Simulation summary

[r²SCAN+U] AgCu₃Na₂O₆ (P1̄, no. 2): B_0 = 84 GPa